Compound	Space group	Theory	Result
Sr8PN2	C2/m, no. 12	r2SCAN+rVV10	μ_0M_s 0.022 T; spin polarization ratio at the Fermi level 42 %
TiMn2Na3Se6	C2/m, no. 12	r2SCAN	μ_0M_s 0.40 T; spin polarization ratio at the Fermi level 100 %
U3Cu2S7	P63, no. 173	r2SCAN	μ_0M_s 0.29 T
SnCr2ZnO6	R3, no. 146	r2SCAN+U	μ_0M_s 0.67 T